Calculated properties

| crystal | space group | system | theory | remark | surface energy [J/m²] |
|---|---|---|---|---|---|
| NiIn₅ | No. 51 | (012) surface, spin-unpolarized | DFT-r2SCAN | - | 0.5 |
| Cs₂TiSe₄ | No. 12 | (010) surface | r2SCAN+rVV10 | - | 0.2 |
| Cu2HgSiTeS3 | Cm | (010) surface | r2SCAN+rVV10 | - | 0.6 |
| Np | Pnma | (001) surface, 5.9 Å film | DFT-PBEsol | - | 2.7 |
| Sc₂In | No. 194 | (112̄0) surface, terminated by Sc₂In over Sc₂In | DFT-r2SCAN | - | 1.1 |
| VMnP | No. 62 | (210) surface | r2SCAN+rVV10 | - | 2.0 |
| Co₃CuN | No. 221 | (210) surface | DFT-r2SCAN | - | 2.0 |
| As4Se3S3 | P31m | (2-1-11) surface | r2SCAN+rVV10 | - | 0.3 |
| Rb₄As₂S₅ | No. 8 | (010) surface | DFT-r2SCAN | - | 0.3 |
| CaMgSi₂P₄ | No. 82 | (100) surface, film 12.6 angstroms in thickness | optB88-vdW | doubtful: it includes the strain energy of another functional's geometry | 0.9 |
| LaBS₃ | No. 11 | (100) surface, film 15.1 angstroms in thickness | SevenNet-0 (machine-learned potential) | - | 0.2 |
| CoNiBe2 | P4/mmm | (100) surface, no spin | DFT-r2SCAN | - | 2.9 |
| AlBrF₄ | No. 14 | (100) surface | DFT-r2SCAN | may be polar | 1.0 |
| Nb3Al2C2 | I4/mmm | (110) surface | DFT-r2SCAN | - | 1.5 |
| LaYAl₂O₆ | No. 31 | (001) surface | DFT-r2SCAN | - | 1.7 |
| HfRh₄Al₃ | No. 166 | (101̄1) surface, terminated by half a layer of Al over Rh and Al | DFT-r2SCAN | - | 2.1 |